DFT results

Compound	Symmetry	Method	Result
BiVO2(SeO3)2	P21/c	PBE+D3	conventional cell volume (Z = 8) 1337 Å³
B2 RuV	#221	DFT-PBEsol	unit cell volume 26.21 Å³; number of formula units Z 1
Mn3O5	P-1	r²SCAN+U	unit cell volume 165.4 Å³; number of atoms in the cell 16
trigonal Al₈P₂N₃Sb₃	#156	DFT-r2SCAN	volume of the unit cell 292.7 Å³; number of atoms in the cell 16; volume per atom 18.29 Å³
monoclinic Zr₃HfS₈	#10	MACE-MPA-0+D3(BJ) (machine-learned potential)	volume of the conventional unit cell (12 atoms) 263.2 Å³; volume per atom 21.94 Å³
R8 Si	-	Tersoff (force field)	unit cell volume (hexagonal axes, 24 atoms) 436.7 Å³; volume per atom 18.19 Å³
trigonal TiCdSO₆	#149	B3LYP	unit cell volume 99.88 Å³; number of atoms in the cell 9
PbSnO3	Amm2	MACE-MPA-0 (machine-learned potential)	volume of the unit cell 143.4 Å³; number of formula units Z 2
tetragonal MgCsSb	#129	DFT-r2SCAN	unit cell volume 220.1 Å³; number of atoms in the cell 6; volume per atom 36.69 Å³
Ag2HfCl6	P-31m	HSE06+D3	volume of the conventional unit cell (9 atoms) 237.0 Å³
monoclinic Co₆Hf₄CdMg₃	#6	PET-OMat-S (machine-learned potential)	cell volume V 229.4 Å³; number of atoms in the cell 14; volume per atom 16.38 Å³
triclinic V₃Li₄O₇	#1	r²SCAN+U	conventional cell volume (Z = 1) 119.8 Å³